Calculated properties

- Cs2C2O4 (space group P21/c): DFT-r2SCAN electron density of states mass 4.3 m_e, effective density of conduction states at 300 K 2.3e+20 per cm³, distance to the next conduction band 0.00 eV, hole mass 18 m_e, hole density of states mass 20 m_e, effective density of valence states at 300 K 2.2e+21 per cm³
- C14H13N5OZn (space group P-1): r2SCAN+rVV10 electron density of states mass 3.4 m_e, effective density of conduction states at 300 K 1.5e+20 per cm³, distance to the next conduction band 0.11 eV, hole mass 5.5 m_e, hole density of states mass 8.4 m_e, effective density of valence states at 300 K 6.1e+20 per cm³
- C22H15NOS (space group P-1): r2SCAN+rVV10 electron density of states mass 5.5 m_e, effective density of conduction states at 300 K 3.2e+20 per cm³, distance to the next conduction band 0.02 eV, hole mass 16 m_e, hole density of states mass 11 m_e, effective density of valence states at 300 K 9e+20 per cm³
- BiB4O6(OH)3 (space group P-1): r2SCAN+rVV10 electron density of states mass 1.5 m_e, effective density of conduction states at 300 K 4.5e+19 per cm³, distance to the next conduction band 0.21 eV, hole mass 3.8 m_e, hole density of states mass 5.7 m_e, effective density of valence states at 300 K 3.4e+20 per cm³
- Rb2ThSnTe4 (space group P2/m): r2SCAN+rVV10 electron density of states mass 1.3 m_e, effective density of conduction states at 300 K 3.8e+19 per cm³, distance to the next conduction band 0.56 eV, hole mass 0.74 m_e, hole density of states mass 1.1 m_e, effective density of valence states at 300 K 2.9e+19 per cm³
- PrNb3O9 (space group P21/c): DFT-r2SCAN electron density of states mass 1.6 m_e, effective density of conduction states at 300 K 5.3e+19 per cm³, distance to the next conduction band 0.00 eV, hole mass 7.5 m_e, hole density of states mass 15 m_e, effective density of valence states at 300 K 1.4e+21 per cm³
- C10H11BrO (space group P21): r2SCAN+rVV10 electron density of states mass 6.7 m_e, effective density of conduction states at 300 K 4.3e+20 per cm³, distance to the next conduction band 0.00 eV, hole mass 4.7 m_e, hole density of states mass 6.7 m_e, effective density of valence states at 300 K 4.3e+20 per cm³
- InPuO4 (space group Cmmm): DFT-r2SCAN electron density of states mass 11 m_e, effective density of conduction states at 300 K 9.1e+20 per cm³, distance to the next conduction band of its spin 0.04 eV, hole mass 2.0 m_e, hole density of states mass 3.0 m_e, effective density of valence states at 300 K 1.3e+20 per cm³
- Tl3Bi(AsO4)2 (space group P-3m1): DFT-r2SCAN electron density of states mass 0.61 m_e, effective density of conduction states at 300 K 1.2e+19 per cm³, distance to the next conduction band 1.56 eV, hole mass 1.2 m_e, hole density of states mass 3.4 m_e, effective density of valence states at 300 K 1.5e+20 per cm³
- Rb3Mn2Cl4F3 (space group Imm2): r2SCAN+U electron density of states mass 0.45 m_e, effective density of conduction states at 300 K 7.7e+18 per cm³, distance to the next conduction band of its spin 0.52 eV, hole mass 13 m_e, hole density of states mass 14 m_e, effective density of valence states at 300 K 1.4e+21 per cm³
- LaBi2O4Br (space group P4/mmm): DFT-r2SCAN electron density of states mass 0.31 m_e, effective density of conduction states at 300 K 4.3e+18 per cm³, distance to the next conduction band 1.96 eV, hole mass 1.1 m_e, hole density of states mass 1.9 m_e, effective density of valence states at 300 K 6.5e+19 per cm³
- Cs4La3BiS8 (space group R-3m): r2SCAN+rVV10 electron density of states mass 1.0 m_e, effective density of conduction states at 300 K 2.7e+19 per cm³, distance to the next conduction band 0.00 eV, hole mass 1.4 m_e, hole density of states mass 4.8 m_e, effective density of valence states at 300 K 2.6e+20 per cm³